formula  symmetry  theory  remark  result
PbFeF5  C2/c, No. 15  r2SCAN+U  -  unit-cell volume 446.9 Å³; number of atoms in the cell 28
ordered CdS0.25Se0.5Te0.25  P-4m2, No. 115  PET-OMAD-S+D3(BJ) (machine-learned potential)  -  cell volume V (8 atoms) 221.8 Å³
ordered LiHg0.5Zn0.5I2  I-42m, No. 121  r2SCAN  -  volume of the unit cell 581.6 Å³; number of atoms in the cell 16; volume per atom 36.35 Å³
SiSSe  P21/c, No. 14  PET-OMAD-S+D3(BJ) (machine-learned potential)  -  cell volume V (12 atoms) 271.0 Å³
ordered MoSe0.5Te1.5  Pm, No. 6  r2SCAN+D3(BJ)  -  unit-cell volume 292.9 Å³; number of atoms in the cell 12
ZrPt2Ga  P63/mmc, No. 194  PET-MAD-S 1.6 (machine-learned potential)  -  unit cell volume 138.2 Å³; number of formula units Z 2
Cu4I3Br  P-43m, No. 215  PBEsol  -  unit-cell volume 199.9 Å³; number of formula units Z 1
PbSn2C3  P3m1, No. 156  PBEsol  -  unit cell volume (6 atoms) 100.1 Å³
CaSnHfTiO6  F-43m, No. 216  PBEsol  -  unit cell volume (40 atoms) 502.3 Å³
CuAg4  Immm, No. 71  HSE06  -  cell volume (Z = 2) 166.6 Å³
ZrTaC2  P4/mmm, No. 123  PBEsol  -  unit cell volume 46.88 Å³; number of atoms in the cell 4
CoCu3Sn4  P-3m1, No. 164  HSE06  -  volume of the unit cell 145.5 Å³; number of formula units Z 1
PbCO3 (lead carbonate)  R32, No. 155  vdW-DF-cx  -  unit cell volume (hexagonal axes) 226.1 Å³; number of atoms in the cell 15
ordered GeS0.5Se0.25Te0.25  Pmmm, No. 47  LDA  -  unit cell volume 168.0 Å³; number of atoms in the cell 8; volume per atom 21.01 Å³
TaNi3Al2  P4/mmm, No. 123  revTPSS  -  unit cell volume (6 atoms) 74.35 Å³; volume per atom 12.39 Å³
Zr8Fe3Ni  P422, No. 89  EAM (force field)  doubtful: it relaxed to a cell whose proportions differ from the given one's by over 8%  volume of the unit cell (12 atoms) 215.9 Å³
CdCrPa2O8  I-4  r2SCAN  -  cell volume V (Z = 2) 302.4 Å³
Sc2O3 (scandium oxide)  C2/m, No. 12  PBEsol  -  cell volume V 237.1 Å³; number of formula units Z 4; volume per atom 11.86 Å³
LiCuGa2Se4  I-4, No. 82  r2SCAN  -  cell volume 358.8 Å³; number of atoms in the cell 16
As2S3 (arsenic trisulfide)  C2/m, No. 12  rVV10  -  unit cell volume 446.3 Å³; number of formula units Z 4; volume per atom 22.32 Å³
Li3SbSe4  I-42m, No. 121  r2SCAN  -  unit cell volume (16 atoms) 405.4 Å³
LiSbTiSnO6  R3, No. 146  MACE-MPA-0 (machine-learned potential)  -  unit cell volume (hexagonal axes) 368.2 Å³; number of formula units Z 3
CaLaPt2Si4  Amm2  HSE06  -  volume of the unit cell 305.2 Å³; number of atoms in the cell 16
Y4SeS4  C2/m, No. 12  PET-MAD-S 1.6 (machine-learned potential)  -  volume of the conventional unit cell 440.5 Å³; number of atoms in the cell 18
ordered Ge0.25Si0.75  P3m1, No. 156  r2SCAN  -  volume of the unit cell (4 atoms) 83.27 Å³
Cs4PtAu3  C2/m, No. 12  PBEsol  -  unit cell volume (16 atoms) 591.5 Å³; volume per atom 36.97 Å³
CdZr3Se  Cmcm, No. 63  PBEsol  -  cell volume V 431.6 Å³; number of formula units Z 4; volume per atom 21.58 Å³
Li7W5O16  Cm, No. 8  r2SCAN+U+rVV10  -  unit cell volume (56 atoms) 589.7 Å³; volume per atom 10.53 Å³
AgNiCoO4  P2/c  r2SCAN  -  conventional cell volume 165.2 Å³; number of atoms in the cell 14
Na5EuNbP4  Cc, No. 9  r2SCAN  -  conventional cell volume 1080 Å³; number of formula units Z 4; volume per atom 24.55 Å³
CoAgAs4  P21/c, No. 14  SevenNet-l3i5 (machine-learned potential)  -  unit cell volume 220.2 Å³; number of formula units Z 2
K4IBr3  Pm-3m, No. 221  PBEsol  -  unit cell volume 299.9 Å³; number of formula units Z 1; volume per atom 37.48 Å³